Simulation summary

PBEsol predicts that Nowotny–Juza LiMgAs has a unit cell volume (Z = 4) of 232.6 Å³.

PBEsol gives Gd₄BiSbN₄ in P4/mmm, tetragonal a unit cell volume of 205.2 Å³ and a number of formula units Z of 1.

r²SCAN+SOC predicts that ordered Zr₂.₅Ti₀.₅Sn in I4/mmm, tetragonal has a unit cell volume (16 atoms) of 345.5 Å³.

r2SCAN gives In₅Al₂P₂As₅ in R3m, rhombohedral a unit cell volume (hexagonal axes, Z = 3) of 1093 Å³.

AM05 gives Ag₂HgGeS₂Se₂ in Fmm2, orthorhombic a unit cell volume (Z = 4) of 781.7 Å³.

r2SCAN gives Co₅Sn₇ in I4mm, tetragonal a unit cell volume (24 atoms) of 425.8 Å³.

PBE predicts that Mg₂Cd₆S₃Se₅ in Cm, monoclinic has a unit cell volume of 884.4 Å³, a number of formula units Z of 2 and a volume per atom of 27.64 Å³.

r2SCAN gives Sr2N in R-3m a unit cell volume (hexagonal axes, Z = 3) of 268.1 Å³ and a volume per atom of 29.79 Å³.

PBE+D3(BJ) predicts that PTaC2 in P63mc has a unit cell volume of 92.41 Å³, a number of formula units Z of 2 and a volume per atom of 11.55 Å³.

SevenNet-0 (machine-learned potential) predicts that CaTiGe₂O₇ in C2, monoclinic has a unit cell volume (Z = 2) of 281.0 Å³.

r2SCAN predicts that Ag₂HgGeTe₄ in I4̄2m, tetragonal has a unit cell volume of 516.6 Å³, a number of formula units Z of 2 and a volume per atom of 32.29 Å³.

r2SCAN predicts that Nb14RhIr in Cmmm has a unit cell volume of 557.1 Å³ and a number of formula units Z of 2.

r²SCAN+rVV10 gives (OF₂)(PF₅) in Pm, monoclinic a unit cell volume (Z = 1) of 122.6 Å³.

r2SCAN gives TlRa₂Cu₂CmO₇ in Pmm2, orthorhombic a unit cell volume (13 atoms) of 200.2 Å³.

PET-OMat-S (machine-learned potential) predicts that Mg2Ge3 in C2/m (remark: doubtful: it relaxed to a cell whose proportions differ from the given one's by over 8%) has a unit cell volume of 196.2 Å³ and a number of atoms in the cell of 10.

PBE predicts that RbGaH₂ in Pnma, orthorhombic has a unit cell volume (Z = 4) of 330.7 Å³.